First-principles data

Formula & Space group & Theory & Formation energy [eV atom⁻¹] & observed \\
\hline
scheelite-type barium tungstate & I4_1/a & r²SCAN+rVV10 & -2.9 & formation enthalpy = -402 kcal/mol, or -2.91 eV/atom (298 K) \\